Task: estimate the DFT (r2SCAN) result for KTl2ZnF5 [Immm].
Answer: mh* (∥ c) 1.3 m_e, hole effective mass along b 2.2 m_e and hole mass along the a-axis 3.5 m_e

Task: estimate the r2SCAN+rVV10 result for VTeI [P21/m].
Answer: hole mass 15° off the c-axis 0.96 m_e, hole effective mass along b 1.1 m_e and m* of holes at 15° from the normal to (100) 5.4 m_e

Task: estimate the r2SCAN+U result for Rb2CoO3 [Cmce].
Answer: hole mass along the a-axis 17 m_e

Task: estimate the DFT (r2SCAN) result for CaGa2(SeO3)4 [P-1].
Answer: mh* at 13° from [1−10] 5.3 m_e, mh* at 19° from [101] 10 m_e and mh* at 25° from [11−1] 26 m_e